DFT results

Formula  Space group  Case  Functional  Remark  Result
orthorhombic Ti2PbCaO6  Pmm2  -  DFT (PBEsol)  -  formation energy from the elements -2.82 eV atom⁻¹
Hg3ZrS2Cl6  P21/c  -  r2SCAN+rVV10  -  root-mean-square displacement of sulfur atoms along a at 298 K 0.149 Å; b-axis RMS displacement of S at 298 K 0.133 Å; 298 K rms displacement ⟨u_c²⟩^(1/2) of sulfur atoms 0.137 Å; root-mean-square displacement of chlorine atoms along a at 298 K 0.163 Å; b-axis RMS displacement of Cl at 298 K 0.173 Å; 298 K rms displacement ⟨u_c²⟩^(1/2) of chlorine atoms 0.160 Å
triclinic Ag2Co3P4O14  P-1  -  r2SCAN+U  -  C24 5.6 GPa; C25 -1.6 GPa; C26 6.9 GPa; C34 -2.0 GPa; C35 -3.5 GPa; C36 -4.1 GPa
orthorhombic Ti4La3O12  Pnma  -  r2SCAN+U  -  magnetic moment 0.05 Bohr magnetons per atom
rhombohedral AlMn2C  R3m  -  r2SCAN meta-GGA  -  (ρλ)_max (worst transport axis) 23.3 ×10⁻¹⁶ Ω m²
hexagonal Au2Mg3Ba  P6/mmm  -  r2SCAN meta-GGA  -  width of the photon-energy range with hyperbolic dispersion 0.00 eV; mean imaginary part of the interband dielectric function from 800 to 2500 nm 50
monoclinic HoNaCl4  P2/c  -  r2SCAN+rVV10  -  average Na Bader charge 0.89 e; average Ho Bader charge 2.13 e; average Cl Bader charge -0.76 e
tetragonal carbon dioxide (CO2)  P4_2/mnm  at 0.5 GPa  DD-r2SCANH  -  computed band gap E_g 11.84 eV
Ba6AuGa2N  P21/c  -  r2SCAN meta-GGA  -  PDOS(E_F) of barium 5d orbitals per eV per atom of Ba 0.32; PDOS(E_F) of gold 5d orbitals per eV per atom of Au 0.016; PDOS(E_F) of gallium 4s orbitals per eV per atom of Ga 0.012; PDOS(E_F) of gallium 4p orbitals per eV per atom of Ga 0.75; PDOS(E_F) of nitrogen 2p orbitals per eV per atom of N 0.065
R-3c Ga2O3(0001) with a P6/mmm AlB2(0001) overlayer  -  -  r2SCAN+rVV10  this method failed a lab check: work of separation  work per unit area to separate the interface into two free surfaces 2.33 J/m²
rhombohedral PuCsSe2  R-3m  -  r2SCAN+rVV10  -  effective mass of electrons in the (001) plane 6.9 m0
cubic ordered Ga0.875Al0.125P  F-43m  native P interstitial  r2SCAN with HSE06 band edges  -  PL band width W(300 K) for hole capture by the -1 state 0.27 eV
NbSiAs  P4/nmm  -  HSE06 + SOC  -  undoped conductivity σ divided by scattering time τ at 300 K 84 ×10¹⁸ per Ω m s; undoped conductivity σ divided by scattering time τ at 600 K 95 ×10¹⁸ per Ω m s; undoped conductivity σ divided by scattering time τ at 900 K 110 ×10¹⁸ per Ω m s
MgZn2As2  P-3m1  holes  HSE06 + SOC  -  largest ratio of power factor to scattering time at 300 K with a thermopower of at least 100 μV/K in magnitude 5.5 ×10¹⁰ W/(m K² s); largest ratio of power factor to scattering time at 600 K with a thermopower of at least 100 μV/K in magnitude 18 ×10¹⁰ W/(m K² s)
a-Ge0.13As0.08Te0.72Se0.07  -  -  r2SCAN with HSE06's shift  a learned potential made the glass  n (λ = 1550 nm) 4.353
orthorhombic Au2Pd5V  Pbam  -  r2SCAN meta-GGA  -  saturation magnetization 0.19 T; P(E_F) 47 %